Simulation summary

compound  symmetry  case  method  remark  result
orthorhombic rubidium vanadyl phosphate  P212121  evaluated at temperature T = 600 K  r2SCAN+U  -  phononic part of the thermal conductivity 0.83 W m⁻¹ K⁻¹; lattice thermal conductivity without isotope scattering 0.83 W m⁻¹ K⁻¹; κ_lat (grain size 100 nm) 0.80 W m⁻¹ K⁻¹; phononic thermal diffusivity 0.36 mm²/s; heat capacity at constant volume (C_v) 2.31 MJ/(m³ K)
tetragonal ordered BeTe0.5Se0.5  I-42d  fluorine at the tellurium position (F_Te)  DD-RSH-CAM  further charges may be stable  transition level (+/-) above E_v 2.44 eV; transition level (+/-) below E_c 0.83 eV
tetragonal Ti5NiPd4  P4/mmm  -  r2SCAN meta-GGA  -  Curie–Weiss temperature 239 K
MgMn3F8  Pm-3m  -  r2SCAN+U  -  largest sphere-integrated spin magnetisation 4.39 Bohr magnetons
orthorhombic YbPtIn2  Cmcm  -  r2SCAN meta-GGA  -  shear elastic modulus 32.9 GPa; Young modulus 87.3 GPa; Poisson's ratio ν 0.33; calculated density 11.1 g cm⁻³; K 84.3 GPa; universal anisotropy index (5G_V/G_R + K_V/K_R − 6) 0.92
trigonal BaMg5P4  P-3m1  -  optB88-vdW  -  cell volume per atom 22.6 A^3/atom
rhombohedral La3Co7Pd2  R-3m  -  r2SCAN meta-GGA  -  average Bader charge of La 1.23 e; average Bader charge of Co -0.34 e; average Bader charge of Pd -0.67 e
TcP3  Pnma  -  HSE06 hybrid DFT  -  calculated minimum direct energy gap 0.94 eV; calculated fundamental gap including spin–orbit effects 0.91 eV
orthorhombic GaTa4Te6Se2  Imm2  -  r2SCAN+rVV10  -  magnetic polarization J 0.035 T
orthorhombic BaPdSi2  Pmmn  -  r2SCAN meta-GGA  -  Re(ε) at 633 nm 5.7; ε″(633 nm) 12
KAgSn3  I4mm  (100) surface  r2SCAN meta-GGA  -  work function 3.71 eV
Fr4RhO5  I4  -  r2SCAN meta-GGA  -  cell volume per atom 24.5 A^3/atom